Computed values

compound & symmetry & case & functional & result \\
\hline
rhodium sesquisulfide & R-3c, #167 & - & r²SCAN & magnetic moment per atom 0.00 μB per atom \\
SnVF8 & Imm2 & - & r2SCAN+rVV10 & mass per unit volume 3.79 g/cc; energy relative to competing phases 56 meV/atom; E_coh 4.40 eV atom⁻¹ \\
As1 B2 N1 & P-4m2, #115 & under biaxial strain of +2% in the (001) plane, other dimensions fixed & optB86b-vdW & strain-induced change in total energy 10.63 meV/atom; mean in-plane normal stress in the tension-positive convention 8.634 GPa \\
Co3 H1 Ni1 & Pm-3m, #221 & - & PBEsol & mass per unit volume 9.02 g/cc; density of states at the Fermi level 0.84 per eV per atom \\